DFT results

Within hybrid DFT (HSE06), a Bi dopant on a Si site in amorphous Si36.36N18.18O45.45 (at.%) (remark: this method missed its lab check in oxides; a learned potential made the glass; HSE06 spreads holes too much in silica; only 3 of 6 sites gave a value) is found to have a standard deviation of the vertical -1 → -2 trap level above the valence band edge, taken over sites of 1.14 eV.
P on O's site in amorphous InGaZnO4 was studied in hybrid DFT (HSE06) (remark: this method missed its lab check; a learned potential made the glass; often inside a band), where its standard deviation of the vertical 0 → -1 trap level above the valence band edge, taken over sites equals 0.55 eV.
Within hybrid DFT (HSE06), a Zn dopant on a La site in amorphous La40O60 (at.%) (remark: this method missed its lab check; a learned potential made the glass) is found to have a standard deviation of the vertical 0 → -1 trap level above the valence band edge, taken over sites of 0.26 eV.
A Ga vacancy in amorphous Ga40O60 (at.%) was studied in hybrid DFT (HSE06) (remark: this method missed its lab check; a learned potential made the glass; only 2 of 6 sites gave a value), where its standard deviation of the vertical -2 → -1 trap level above the valence band edge, taken over sites equals 0.06 eV.
Within hybrid DFT (HSE06), a Hf vacancy in amorphous Hf33.33O66.67 (at.%) (remark: this method missed its lab check; a learned potential made the glass) is found to have a standard deviation of the vertical -3 → -4 trap level above the valence band edge, taken over sites of 0.25 eV.
A Sn dopant on an Al site in amorphous Al25Hf12.5O62.5 (at.%) was studied in hybrid DFT (HSE06) (remark: this method missed its lab check; a learned potential made the glass), where its standard deviation of the vertical +1 → 0 trap level above the valence band edge, taken over sites equals 0.07 eV, its standard deviation of the vertical 0 → +1 trap level above the valence band edge, taken over sites equals 0.26 eV, its standard deviation of the vertical 0 → -1 trap level above the valence band edge, taken over sites equals 0.15 eV and its standard deviation of the vertical -1 → 0 trap level above the valence band edge, taken over sites equals 0.42 eV.
O vacancy in amorphous TeO2 was studied in hybrid DFT (HSE06) (remark: this method missed its lab check; a learned potential made the glass; only 2 of 6 sites gave a value), where its standard deviation of the vertical +2 → +1 trap level above the valence band edge, taken over sites equals 0.23 eV.
Within hybrid DFT (HSE06), an I dopant on an O site in amorphous Ta28.57O71.43 (at.%) (remark: this method missed its lab check; a learned potential made the glass; only 3 of 6 sites gave a value) is found to have a standard deviation of the vertical -1 → 0 trap level above the valence band edge, taken over sites of 0.11 eV.
C in an interstitial position in amorphous Sc40O60 (at.%) was studied in hybrid DFT (HSE06) (remark: this method missed its lab check; a learned potential made the glass), where its standard deviation of the vertical 0 → -1 trap level above the valence band edge, taken over sites equals 0.40 eV, its standard deviation of the vertical -1 → 0 trap level above the valence band edge, taken over sites equals 0.46 eV, its standard deviation of the vertical -1 → -2 trap level above the valence band edge, taken over sites equals 0.49 eV, its standard deviation of the vertical -2 → -1 trap level above the valence band edge, taken over sites equals 0.36 eV, its standard deviation of the vertical -3 → -2 trap level above the valence band edge, taken over sites equals 0.34 eV and its standard deviation of the vertical -3 → -4 trap level above the valence band edge, taken over sites equals 0.31 eV.